[r2SCAN+rVV10] C8H24InPSi2 (P-1): calculated minimum direct energy gap = 4.29 eV
[DD-RSH-CAM] Si2ON2 (Cmc21), interstitial Au (remark: further charges may be stable): double donor level (+/2+) above E_v = 0.49 eV, double donor level (+/2+) below E_c = 7.64 eV, donor level (0/+) above E_v = 4.83 eV, donor level (0/+) below E_c = 3.30 eV, acceptor level (-/0) above E_v = 5.51 eV, acceptor level (-/0) below E_c = 2.63 eV
[r2SCAN+U] U3O7F (Amm2): average volume per atom = 15.6 Å3/atom
[PBEsol+DMFT] MgO6Pb2Ru (C2/m), substitutional Sb on the Pb site, 1 out of 6: largest paramagnetic-state d-shell local moment at long times = 1.866 μ_B, maximum equal-time d-shell moment = 2.342 μ_B
[r2SCAN+U] K3Sr2NpO6 (C2/m): magnetic moment at the Np site = 1.88 μ_B
[r2SCAN+rVV10] Sn (100) [I4_1/amd] on HfIr3 (111) [Pm-3m]: interfacial work of separation = 2.84 J/m^2, minimum atom–atom distance between film and substrate = 2.58 Å, contact potential difference Φ(Sn) − Φ(HfIr3) = -0.772 eV
[r2SCAN with HSE06 band edges] olivine-type Mg2S4Si, substitutional F on the S site, 4c position, (x, y, z) = (0.41, 0.25, 0.26), growth chemical potentials minimizing the defect's E_form: formation energy at the VBM for charge state +1 = -0.78 eV, formation energy at the VBM for charge state 0 = 2.12 eV, formation energy at the VBM for charge state -1 = 4.68 eV
[DFT-r2SCAN] InPtRhZn (F-43m): per-atom electron population of the occupied In(5s) states = 1.2, occupied In 5s band centre relative to E_F = -7.19 eV, per-atom electron population of the occupied In(5p) states = 2.4, occupied In 5p band centre relative to E_F = -4.47 eV
[DFT-r2SCAN] InO9P3 (Cc) (remark: signs depend on the cell's orientation): piezoelectric coefficient e31 = 0.05 C m⁻², piezoelectric coefficient e32 = -0.11 C m⁻², piezoelectric coefficient e33 = 0.17 C m⁻², piezoelectric coefficient e35 = 0.12 C m⁻²
[DFT-r2SCAN] Y3CoAl3Sn2 (P-62m): (ρλ)_max (worst transport axis) = 30.6 ×10⁻¹⁶ Ω m²
[DFT-PBEsol] B7GaNb6Ti2 (Cm), dopants on nearby sites: DOS within ~0.4 eV of E_F = 0.314 states/eV per atom, E(pair) − E(isolated defects) = 0.223 eV
[DFT-r2SCAN] Ag2VO3F (P21/c): G = 16.9 GPa, modulus of elasticity = 47.2 GPa, Poisson ratio (ν) = 0.40, crystallographic density D_x = 6.09 g/cm3, B = 73.7 GPa, universal anisotropy index (5G_V/G_R + K_V/K_R − 6) = 0.61
[r2SCAN and r2SCAN+rVV10] Al5AuTe8 (P-42m) (remark: signs depend on the cell's orientation): electronic contribution to the Pockels coefficient r63 = 2.60 pm/V, electronic contribution to the Pockels coefficient r41 = 2.49 pm/V
[r2SCAN+rVV10] RhS3V (P2_1/c): crystallographic density D_x = 5.19 g/cm3, ΔE vs. competing phases = 54 meV per atom, cohesion energy = 4.89 eV atom⁻¹
[r2SCAN+rVV10] Fm-3m MgS(100) on P63/mmc Li3P(0001): interfacial work of separation = 0.616 J/m^2, minimum atom–atom distance between film and substrate = 2.33 Å, interfacial dipole = 1.07 eV
[DFT-r2SCAN] CuHfMoZr (P4mm): average volume per atom = 17.8 Å3/atom
[DFT-r2SCAN] CrIr9Nb2 (P4/mmm): magnetic moment = 0.13 μB/atom
[r2SCAN+rVV10] AgBr5Na2Sr (Cmc2_1): average volume per atom = 31.4 Å3/atom
[DFT-r2SCAN] AgBa2IrO6 (Fm-3m): volume dependence of the magnetic moment, ∂ln m/∂ln V = -2.22, B = 105 GPa
[r2SCAN+rVV10] NbRuSb (110) [F-43m] on Cu2SiSe3 (010) [Cc]: interfacial work of separation = 1.81 J/m^2, minimum atom–atom distance between film and substrate = 2.32 Å, interfacial dipole = -0.805 eV
[DFT-r2SCAN] Sc6Rh5Ga (Immm): free-carrier plasma frequency = 3.67 eV, Fermi velocity v_F (rms) = 4.26 ×10⁵ m/s, resistivity–mean free path product (ρλ) = 16.6 ×10⁻¹⁶ Ω m², lowest free-carrier plasma energy = 3.12 eV, ħω_p (max) = 3.96 eV, product of bulk resistivity and mean free path (ρ_0λ) along the optimal axis = 14.6 ×10⁻¹⁶ Ω m²
[DFT-PBEsol] LuScRu2 (Fm-3m), (110) surface: surface energy σ = 1.97 J/m^2
[DFT-r2SCAN] CuIrY2 (P2_1/m): mean Y Bader volume = 16.2 Å3, mean Ir Bader volume = 31.4 Å3, mean Cu Bader volume = 22.0 Å3
[r2SCAN+rVV10] AgCu3In4Te8 (P1): energy above the convex hull = 2 meV per atom, cohesion energy = 3.21 eV atom⁻¹, crystallographic density D_x = 6.02 g/cm3, E_form (SOC) = -0.322 eV atom⁻¹
[DFT-r2SCAN] Y4In5Ga2 (P2/m): (ρλ)_max (worst transport axis) = 36.6 ×10⁻¹⁶ Ω m²
[DFT-PBEsol] Au2BiPd4PtTa (Amm2): magnetic moment = 0.00 μB/atom
[PBEsol+DMFT] Lu3OTi (Pm-3m): calculated electronic band gap = 0.00 eV
[r2SCAN+D3(BJ)] Br2ClSc (C2/m) (remark: doubtful): m_e* = 1.64 m0
[r2SCAN+U and HSE06] MnO6PtSb (Pc) (remark: signs depend on the cell's orientation): piezoelectric coefficient e11 = -0.13 C m⁻², piezoelectric coefficient e12 = -0.09 C m⁻², piezoelectric coefficient e13 = 0.12 C m⁻², piezoelectric coefficient e15 = 0.08 C m⁻², piezoelectric coefficient e24 = 0.08 C m⁻², piezoelectric coefficient e26 = 0.05 C m⁻²
[DFT-r2SCAN] IrNi (P-6m2): magnetization = 0.73 T, P(E_F) = -59 %
[r2SCAN+rVV10] Ba3Br8Eu (I4/mmm): mean Ba Bader volume = 27.4 Å3, mean Eu Bader volume = 22.0 Å3, mean Br Bader volume = 39.1 Å3
[DFT-r2SCAN] Pt2Sr5Zn5 (C2/m): Fermi-level DOS including spin-orbit effects = 0.59 per eV per atom